DFT results

ZnNi$_{15}$Fe$_4$ (space group P4/mmm, #123) was studied in DFT-r2SCAN, where its unit cell volume (20 atoms) equals 217.2 Å³.
Within DFT-PBEsol, Ca3Mg (space group Cmcm) is found to have a unit cell volume (16 atoms) of 580.3 Å³ and a volume per atom of 36.27 Å³.